Computed values

r2SCAN predicts that RhZn (C2/m) has an interband ε2 (3 eV) of 11 and an interband ε2 (5 eV) of 7.1.
r2SCAN+rVV10 gives Y<sub>6</sub>Ge<sub>2</sub>TeSe<sub>3</sub> (C2/m) an interband ε2 (0.5 eV) of 5.9, an interband ε2 (0.75 eV) of 12, an interband ε2 (1 eV) of 4.6, an interband ε2 (1.25 eV) of 5.3, an interband ε2 (1.5 eV) of 7.2 and an interband ε2 (2 eV) of 8.2.
r2SCAN predicts that PdGaSn (F-43m) has an interband ε2 (3 eV) of 8.6 and an interband ε2 (5 eV) of 5.1.
r2SCAN gives SrZn4Ga2 (Cmmm) an interband ε2 (0.5 eV) of 51, an interband ε2 (0.75 eV) of 38, an interband ε2 (1 eV) of 27, an interband ε2 (1.25 eV) of 22, an interband ε2 (1.5 eV) of 19 and an interband ε2 (2 eV) of 25.
r2SCAN predicts that PdPtGe<sub>2</sub> (Pmn2<sub>1</sub>) has an interband ε2 (3 eV) of 15 and an interband ε2 (5 eV) of 10.
r2SCAN predicts that HfCuGa (P6<sub>3</sub>/mmc) has an interband ε2 (0.5 eV) of 20, an interband ε2 (0.75 eV) of 11, an interband ε2 (1 eV) of 15, an interband ε2 (1.25 eV) of 17, an interband ε2 (1.5 eV) of 16 and an interband ε2 (2 eV) of 14.
r2SCAN predicts that Y<sub>2</sub>Zn<sub>3</sub>Ga (Pmm2) has an interband ε2 (0.5 eV) of 41, an interband ε2 (0.75 eV) of 22, an interband ε2 (1 eV) of 15, an interband ε2 (1.25 eV) of 20, an interband ε2 (1.5 eV) of 22 and an interband ε2 (2 eV) of 9.5.
r2SCAN predicts that MgPdCu<sub>4</sub> (F-43m) has an interband ε2 (3 eV) of 9.7 and an interband ε2 (5 eV) of 4.0.